Calculated properties

Formula  Symmetry  Method  Result
Ni7Mn  #123  r2SCAN, from the Fermi surface  average Drude plasma frequency 5.70 eV
Bi2ZrCa  #166  HSE06  calculated bandgap 0.00 eV
PbLi2MgS4  #121  PBEsol+D3  calculated bandgap 1.24 eV
Hf5Ru4In  P4/mmm  r2SCAN  mean Bader atomic volume of hafnium 13.9 Å³; mean Bader atomic volume of ruthenium 20.9 Å³; mean Bader atomic volume of indium 26.1 Å³